## SnGaPt [No. 216]
r2SCAN results
net magnetic moment: 0.00 μB/atom

## Pt2PdFe4Mn [No. 47]
PBEsol results
net magnetic moment: 1.94 μB/atom

## NbThB4 [No. 65]
r2SCAN results
net magnetic moment: 0.00 μB/atom

## RhNi6Co [No. 123]
r2SCAN results
net magnetic moment: 0.93 μB/atom

## In3YN4 [No. 166]
r2SCAN results
net magnetic moment: 0.00 μB/atom

## Li3Mg2PuO6 [C2/m]
r2SCAN results
net magnetic moment: 0.00 μB/atom

## glaserite-type Ru2NaRb3O8
r2SCAN results
net magnetic moment: 0.00 μB/atom

## ε-VO5P [No. 9]
r2SCAN results
net magnetic moment: 0.00 μB/atom

## AgFeSr2O6 [No. 148]
HSE06 results
net magnetic moment: 0.42 μB/atom

## CaFe2O4-type Rh2NaO4
r2SCAN results
net magnetic moment: 0.14 μB/atom

## NiSO4 [No. 63]
optB86b-vdW results
remark: in its own antiferromagnetic order
net magnetic moment: 0.00 μB/atom

## Y4Ni3FeO12 [P-1]
r2SCAN+U results
net magnetic moment: 0.40 μB/atom